Computed values

We ran r2SCAN+rVV10 on TaMo₄Se₁₀ (P1) and found that its shortest Mo–Se distance is 2.52 Å and its shortest Ta–Se distance is 2.56 Å. We ran r²SCAN on Y₄Cu₂ZnAl (R3̄m) and found that its shortest Y–Zn distance is 3.01 Å, its shortest Y–Cu distance is 3.02 Å and its shortest Y–Al distance is 3.09 Å. We ran r2SCAN+U on Na₂NiInO₄ (P2/m) and found that its shortest Ni–O distance is 1.93 Å, its shortest In–O distance is 2.13 Å and its shortest Na–O distance is 2.30 Å. When FeCoAs6 (C2/m) is calculated with r²SCAN, the shortest Co–As distance is 2.34 Å and the shortest Fe–As distance is 2.36 Å. We ran r²SCAN on Na2Cd3O4 (C2/m) and found that its shortest Cd–O distance is 2.24 Å and its shortest Na–O distance is 2.26 Å. When Rb₄Ca₃Cl₁₀ (I4/mmm) is calculated with r2SCAN+rVV10, the shortest Ca–Cl distance is 2.66 Å and the shortest Rb–Cl distance is 3.19 Å. We ran r²SCAN on RaSrF4 (I41/amd) and found that its shortest Sr–F distance is 2.56 Å and its shortest Ra–F distance is 2.73 Å. When CaNbRh2 (P4/mmm) is calculated with r²SCAN, the shortest Nb–Rh distance is 2.67 Å and the shortest Ca–Rh distance is 3.14 Å. When Na₂Au₂SeS (Amm2) is calculated with r²SCAN, the shortest Au–S distance is 2.31 Å, the shortest Au–Se distance is 2.43 Å, the shortest Na–Se distance is 2.88 Å and the shortest Na–S distance is 2.89 Å. We ran r2SCAN+U on Li₂UPuBr₈ (P2/m) and found that its shortest Li–Br distance is 2.79 Å, its shortest Pu–Br distance is 2.84 Å and its shortest U–Br distance is 2.88 Å. When Tl₂ZrI₄Cl₂ (C2/m) is calculated with r2SCAN+rVV10, the shortest Zr–Cl distance is 2.43 Å, the shortest Zr–I distance is 2.87 Å and the shortest Tl–Cl distance is 3.32 Å. When Tm3InS6 (Pnnm) is calculated with r²SCAN, the shortest In–S distance is 2.45 Å and the shortest Tm–S distance is 2.68 Å.